Calculated properties

We ran PBEsol+D4 on BaLaNO (R3m) (+1.5% biaxial strain in the (10-10) plane) and found that its energy relative to the unstrained structure is 2.093 meV atom⁻¹ and its mean in-plane stress (negative in compression) is 1.671 GPa.